r2SCAN gives MgSn2F6 [P-1] a total magnetic moment of 0.00 μB per formula unit.
r2SCAN+rVV10 predicts that Li2Ni2C [P4/mmm] has a total magnetic moment of 0.8 μB per formula unit.
r2SCAN+rVV10 gives CoMnSe3 [Pca21] a total magnetic moment of 4.0 μB per formula unit.
r2SCAN gives Lu2YPt2 [P3m1] a total magnetic moment of 0.00 μB per formula unit.
r2SCAN predicts that LaCo2GaN [Cmcm] has a total magnetic moment of 0.00 μB per formula unit.
r2SCAN gives LiScSn2 [Cmcm] a total magnetic moment of 0.00 μB per formula unit.
HSE06 predicts that InSiAsO6 [P-31c] has a total magnetic moment of 0.00 μB per formula unit.
PBEsol predicts that Hf5WCo4 [P4/mmm] (remark: another spin order may be lower) has a total magnetic moment of 1.51 μB per formula unit.
r2SCAN gives Li2SiSb [P4/mmm] a total magnetic moment of 0.00 μB per formula unit.
r2SCAN gives tetragonal Mn3Ge [I4/mmm] (remark: not the ground state; doubtful) a total magnetic moment of 5.18 μB per formula unit.
RPBE gives VFeIrGe [F-43m] (remark: not the ground state) a total magnetic moment of 1.95 μB per formula unit.
r2SCAN gives BaSrMg3F10 [P21/c] a total magnetic moment of 0.00 μB per formula unit.